HSE06 hybrid DFT run on V3O5F (Pm, no. 6) finished: theoretical VBM–CBM gap = 0.90 eV
PET-OMat-S+D3(BJ) (machine-learned potential) run on CuC4N3 (Ima2, no. 46), keeping the AgC4N3 lattice finished: lowest zone-center optical phonon frequency (negative if imaginary) = 68.42 cm⁻¹
r2SCAN meta-GGA run on NdCoGe (P4/nmm, no. 129) finished: product of resistivity and electron mean free path along the least favourable axis = 86.9 ×10⁻¹⁶ Ω m²
r2SCAN meta-GGA run on Hf6PtSn2 (P-62m) finished: average Bader charge of Hf = 1.02 e, average Bader charge of Pt = -2.67 e, average Bader charge of Sn = -1.73 e